Compound; Symmetry; Functional; Unit cell volume (6 atoms) [Å³]; Volume per atom [Å³]
GaGe4As; P3m1, no. 156; r2SCAN; 137.3; 22.88